First-principles data

Compound & Space group & Functional & Hull distance [meV per atom] & E$_{coh}$ per atom [eV atom⁻¹] & DOS at the Fermi level [per eV per atom] & Unrenormalised electronic heat capacity coefficient [mJ/(mol K²)] & Mass per unit volume [g cm⁻³] \\
\hline
Ag1 N1 Ti3 & Cmcm & r²SCAN & 58 & 5.18 & 0.78 & 9.15 & 6.19 \\